Simulation summary

## AuS (gold monosulfide) (C2/m, no. 12), T/K = 300
r2SCAN+rVV10 results
median velocity of phonons carrying heat along the best-conducting direction: 1.8 km s⁻¹
median lifetime of phonons carrying heat along the best-conducting direction: 26 ps

## ScAl3C3 (P63/mmc, no. 194), electrons
r2SCAN+SOC results
remark: The undoped crystal's own electrons and holes change the coefficient by 10 μV/K or more up to 10¹⁹ per cm³ at 600 K and up to 10²⁰ at 900 K, and the second set's often at heavier doping and lower temperature too. Those values hang on the gap, and on giving electrons and holes the same relaxation time. r2SCAN usually makes a gap too narrow. HSE06 gives these bands a gap of 0.74 eV
maximum PF/τ at 300 K: 12 ×10¹⁰ W/(m K² s)
maximum PF/τ at 600 K: 36 ×10¹⁰ W/(m K² s)
maximum PF/τ at 900 K: 63 ×10¹⁰ W/(m K² s)

## AuAlO2 (Pna21)
MACE-MPA-0 (machine-learned potential) results
lowest Γ-point phonon frequency excluding acoustic modes (imaginary reported as negative): 54.55 cm⁻¹

## ScY2AlN4 (I-4, no. 82)
PBEsol results
volume: 15 Å^3/atom

## Cs4O (I41/amd), (101) surface
r2SCAN+rVV10 results
remark: perhaps lowered by a distortion
surface energy per unit area: 0.1 J/m²

## La3AgAl3Ge2 (P31m, no. 157), neutral germanium self-interstitial, 27-atom supercell, referenced to the pure elements
HSE06 results
remark: doubtful: it includes the strain energy of another functional's geometry
defect formation energy: 0.6 eV

## RbK2TlCl4 (P2/m, no. 10)
vdW-DF-cx results
lowest Γ-point phonon frequency excluding acoustic modes (imaginary reported as negative): 34.94 cm⁻¹

## EuGe2-type barium silicide, -2.25% biaxial strain parallel to (11-20), zero out-of-plane strain
PBEsol+SOC results
DOS within ~0.2 eV of E_F: 0.357 states/eV per atom
average electron speed at the Fermi level: 5.710 10⁵ m/s

## Mg2GeO4 (Fd-3m), at 6 GPa
WC results
calculated lowest direct band-gap energy E_dir: 3.362 eV
measured: Mg2GeO4 (spinel, Fd-3m): optical gap 5.1 eV (film, spectroscopic ellipsometry)

## Ba10Y5Cu15O33 (P-1, no. 2)
r2SCAN results
shortest Cu–O distance: 1.80 Å
shortest Y–O distance: 2.38 Å
shortest Ba–O distance: 2.69 Å

## FeCo3Ge (Cmcm, no. 63)
vdW-DF2 results
DOS within ~0.2 eV of E_F: 0.775 states/eV per atom
electron spin polarization in an energy window around E_F: -38.24 %
largest atomic spin magnetic moment: 2.635 μB

## SrZnOSe (P63mc, no. 186)
r2SCAN results
remark: signs depend on the cell's orientation
Pockels tensor component r33: 2.93 pm/V
Pockels tensor component r51: 0.58 pm/V
Pockels tensor component r13: 0.38 pm/V

## V3SBr7 (Cm, no. 8)
r2SCAN+U+rVV10 shifted to the HSE06 gap results
static refractive index n(0): 2.26
high-frequency dielectric constant: 5.11
optical constant n at 589 nm: 2.57
Δn(λ → ∞): 0.267
double refraction for 589 nm light: 0.568
photon energy at which the direct absorption coefficient reaches 1 μm⁻¹: 2.18 eV

## CuGaSeS (I212121)
r2SCAN results
wavenumber shift per unit pressure of the highest-lying mode: 6.5 cm-1/GPa
Gruneisen parameter of the highest phonon mode: 1.52
lowest Grüneisen parameter among modes from 50 cm-1 upward: -1.0
elastic bulk modulus: 77 GPa

## HfB12(110) (Fm-3m)/RbNdS2(10-14) (R-3m) interface
r2SCAN+rVV10 results
shortest interatomic distance across the interface: 1.92 Å
dipole-induced potential shift at the interface: 2.66 eV

## CaLaY2As4 (P2/m, no. 10)
r2SCAN+rVV10 results
Drude plasma frequency: 2.77 eV
Fermi-surface rms average of v_F: 4.01 ×10⁵ m/s
figure of merit ρ_0λ: 28.0 ×10⁻¹⁶ Ω m²
smallest intraband plasma frequency: 2.54 eV
maximum Drude plasma frequency: 2.91 eV
figure of merit ρλ along the optimal transport axis: 25.6 ×10⁻¹⁶ Ω m²

## KMnPuCl6 (P-31c, no. 163)
r2SCAN+U+rVV10 results
ΔH_f: -2.1 eV atom⁻¹

## Ti2GaAl (P4/mmm, no. 123)
r2SCAN, with independent particles results
k_film(248 nm): 2.05
real part of the film's complex refractive index at 248 nm: 2.76

## Se in place of As at the interface of TiN(001) on In0.5Ga0.5As(001), 1.44×10¹⁴ per cm²
HSE06 results
remark: the Fermi level reaches a band edge; a coarse k-mesh; an idealized interface; the same calculation in r2SCAN failed its lab check on Si and Ge
change in n-type Schottky barrier height (doped − undoped): 0.23 eV

## La5P4S (Immm, no. 71)
r2SCAN results
electron-phonon coupling strength: 0.17
partial λ of the lowest three phonon branches relative to λ_tot: 5 %
T_c: 0.00 K
superconducting Tc from anisotropic theory: 0.00 K
phonon-enhanced Sommerfeld coefficient: 5.9 mJ/(K² mol of formula units)
D(E_F) including both spins: 0.22 per eV per atom

## Zn3SnSe5 (P21, no. 4)
r2SCAN+rVV10 results
calculated VBM–CBM gap: 1.4 eV

## LaInGa (Imma)
r2SCAN results
nearest-neighbour Ga–Ga distance: 2.50 Å
shortest In–Ga distance: 2.62 Å
shortest La–Ga distance: 3.37 Å

## MgCu6Si2 (P4/mmm, no. 123)
r2SCAN results
remark: metallic, and in good metals electrons carry most of the heat
B/G ratio: 4.42
longitudinal sound velocity: 5.08 km s⁻¹
transverse sound velocity: 2.12 km s⁻¹
Debye sound velocity v_D: 2.40 km s⁻¹
Debye temperature: 300 K
minimum phonon thermal conductivity: 0.92 W m-1 K-1

## forsterite (dimagnesium silicate) (Pnma, no. 62), chlorine atom occupying an oxygen lattice site, 8d site (0.16, 0.53, 0.28), growth conditions most favorable to the defect
r2SCAN with HSE06 band edges results
formation energy in the +1 charge state with the Fermi level at the valence band maximum: -1.71 eV
formation energy in the -1 charge state with the Fermi level at the valence band maximum: 9.37 eV

## Cs2Ni3S4 (P63/mmc), Pm on Ni's site
r2SCAN+rVV10 with HSE06 band edges results
remark: 4f levels left out
ε(1+/0) − E_v: 1.41 eV
E_c − ε(1+/0): 0.97 eV
ε(0/1−) − E_v: 2.31 eV

## BaPtAgSn2 (P4/nmm)
r2SCAN results
per-atom electron population of the occupied Ba(5p) states: 6.0
occupied Ba 5p band centre relative to E_F: -13.44 eV
per-atom electron population of the occupied Pt(5d) states: 9.1
occupied Pt 5d band centre relative to E_F: -3.40 eV
per-atom electron population of the occupied Ag(4d) states: 9.8
occupied Ag 4d band centre relative to E_F: -4.85 eV

## Rb3AlH6 (Fm-3m, no. 225)
r2SCAN shifted to the HSE06 gap results
static refractive index n(0): 1.71
high-frequency dielectric constant: 2.92
optical constant n at 589 nm: 1.75
Abbe number V_d: 26
photon energy at which the direct absorption coefficient reaches 1 μm⁻¹: 4.51 eV
calculated absorption threshold measured from the band-gap energy: 0.74 eV

## La2AuGaAl6 (P4mm)
r2SCAN results
rigidity modulus: 49.4 GPa
Young's modulus: 124 GPa
ν: 0.25
ρ_calc: 5.65 g cm⁻³
bulk modulus: 83.4 GPa
universal elastic anisotropy (A_U): 0.18

## RuIn3(101) (P42/mnm)/Ca3BiN(110) (Pm-3m) heterostructure
r2SCAN+rVV10 with HSE06 band edges results
conduction band lineup (film measured from the substrate): -0.30 eV

## Ru2Ge3 (Pbcn), (100) surface, ending in half a plane of Ge over Ge and Ru, from the bulk band edges
r2SCAN results
surface ionization potential (IP): 4.6 eV

## Ta2Mo3 (P4/mmm, no. 123)
r2SCAN results
average Bader charge of Ta: 0.57 e
average Bader charge of Mo: -0.38 e

## Ag3GaAl2 (P21/m, no. 11)
r2SCAN results
density of states at the Fermi energy: 0.25 per eV per atom